Simulation summary

Crystal & Symmetry & Theory & C44 [GPa] & C55 [GPa] & C66 [GPa] & C15 [GPa] & C25 [GPa] & C35 [GPa] \\
\hline
monoclinic C14H11NO & P2_1 & r2SCAN+rVV10 & 2.6 & 3.4 & 2.6 & 0.5 & 2.9 & -0.3 \\